First-principles data

LDA predicts that Sc$_{3}$AlIn$_{2}$N$_{6}$ [C2/m] has a cell volume V (Z = 2) of 263.3 Å³. r2SCAN gives Zr$_{4}$SiN$_{2}$ [Cmcm] a volume of the unit cell of 430.1 Å³ and a number of atoms in the cell of 28. rSCAN predicts that BaCu2GeS4 [I-42m] has a conventional cell volume of 342.5 Å³ and a number of formula units Z of 2. PBEsol predicts that GaAlSb$_{2}$ [P$\bar{4}$m2] has a volume of the conventional unit cell of 115.4 Å³ and a number of atoms in the cell of 4. r2SCAN+rVV10 gives SrIrIn$_{2}$ [Cmcm] a cell volume V of 380.6 Å³ and a number of formula units Z of 4. PBEsol gives w-boron nitride [P6$_{3}$mc] a unit cell volume (Z = 2) of 23.54 Å³. LDA gives Y$_{2}$BiO$_{2}$ [I4/mmm] a cell volume V (10 atoms) of 190.0 Å³ and a volume per atom of 19.00 Å³. r2SCAN gives MgAu$_{2}$Al [P4/mmm] a unit cell volume of 67.14 Å³ and a number of formula units Z of 1. OFR2 predicts that GaAlNSb [P3m1] has a conventional cell volume of 75.08 Å³, a number of atoms in the cell of 4 and a volume per atom of 18.77 Å³. PBE predicts that HfGeO4 [P-4m2] has a volume of the unit cell of 65.10 Å³ and a number of atoms in the cell of 6. PBE predicts that RuCu$_{2}$Co$_{3}$ [P3m1] has a cell volume of 71.22 Å³ and a number of formula units Z of 1. r2SCAN gives B$_{12}$P$_{6}$As$_{3}$Bi$_{2}$Sb [Pm] a volume of the conventional unit cell of 333.3 Å³ and a number of formula units Z of 1. PBEsol gives L21 TiFe$_{2}$Ga a unit cell volume (16 atoms) of 190.3 Å³. r2SCAN predicts that HfPd [Cmcm] has a unit-cell volume of 147.1 Å³ and a number of formula units Z of 4. optB88-vdW gives Au$_{2}$CdSiTe$_{4}$ [I$\bar{4}$] a volume of the conventional unit cell (Z = 2) of 517.4 Å³. PET-OMAD-S (machine-learned potential) predicts that MoAl5 [R-3c] has a cell volume (hexagonal axes, Z = 6) of 546.0 Å³.